According to RPBE, ErNiSi$_{3}$ (131) (space group Cmmm) has an adsorption energy of H by RPBE of -0.06 eV, an adsorption energy of CH3 by RPBE of 0.46 eV and an adsorption energy of H less that of CH3 by RPBE of -0.52 eV.
According to RPBE, Co$_{2}$Ni$_{3}$Ga$_{4}$ (10$\bar{1}$0) (space group P$\bar{3}$1m) has an adsorption energy of H by RPBE of -0.13 eV, an adsorption energy of CH3 by RPBE of 1.22 eV and an adsorption energy of H less that of CH3 by RPBE of -1.35 eV.
At the RPBE level, ScCu$_{2}$Al (110) (space group Fm$\bar{3}$m) shows an adsorption energy of H by RPBE of -0.52 eV, an adsorption energy of CH3 by RPBE of 0.52 eV and an adsorption energy of H less that of CH3 by RPBE of -1.04 eV.
At the RPBE level, Cu$_{2}$Al (110) (space group I4/mmm) shows an adsorption energy of H by RPBE of 0.09 eV, an adsorption energy of CH3 by RPBE of 1.10 eV and an adsorption energy of H less that of CH3 by RPBE of -1.01 eV.
According to RPBE, the (110) surface of NpAu2Cd (space group Fm-3m) has an adsorption energy of H by RPBE of 0.13 eV, an adsorption energy of CO by RPBE of -0.70 eV and an adsorption energy of H less that of CO by RPBE of 0.83 eV.
At the RPBE level, ZrAsP (001) (space group P4/nmm) shows an adsorption energy of H by RPBE of -0.20 eV, an adsorption energy of OH by RPBE of 0.39 eV and an adsorption energy of H less that of OH by RPBE of -0.59 eV.
At the RPBE level, Zr$_{4}$In$_{5}$N$_{3}$ (0001) (space group P$\bar{3}$m1) shows an adsorption energy of H by RPBE of 0.78 eV.
At the RPBE level, ZrPdAu (110) (space group P4/mmm) shows an adsorption energy of H by RPBE of -0.33 eV.